Calculated properties

[r²SCAN shifted to the HSE06 gap] La3TiO4Cl5 in Pnma, No. 62: long-wavelength index of refraction = 1.98, ε∞ = 3.90, real part of the complex refractive index at 589 nm = 2.01, Δn(λ → ∞) = 0.052, Δn at 589 nm = 0.058, Abbe's number = 36
[DFT-r2SCAN] Hf3ZrN in Immm, No. 71: optical absorption per unit volume of a small spherical particle in water between 400 and 700 nm = 18 μm²/μm³, optical absorption per unit volume of a small spherical particle in water between 700 and 1350 nm = 5.3 μm²/μm³
[DFT-r2SCAN] CaNiRuGe2 in I-4m2, No. 119: ρ × λ (worst axis) = 19.8 ×10⁻¹⁶ Ω m²
[r²SCAN+rVV10 with HSE06 band edges] C9H5N3 in P21/c, No. 14, P_N, defect on 4e at 0.38, 0.04, 0.66, at the chemical potentials of the phases the host would decompose to: midgap formation energy = 2.04 eV
[r²SCAN + SOC] Ca2(BO3)Cl in P21/c, No. 14, conduction-band electrons: (S²σ/τ)_max at T = 600 K = 7.8 ×10¹⁰ W/(m K² s), (S²σ/τ)_max at T = 900 K = 14 ×10¹⁰ W/(m K² s)
[DFT-r2SCAN] CaLa3Zn2 in Pmc21, No. 26: bulk modulus B0 = 33 GPa
[HSEsol] LiMgBN2 in I-4m2, No. 119, (100) surface plane, 15.1-Å-thick slab: theoretical direct band gap = 3.642 eV
[DFT-r2SCAN] KTl2LuF6 in I4/m, No. 87: formation energy = -3.1 eV atom⁻¹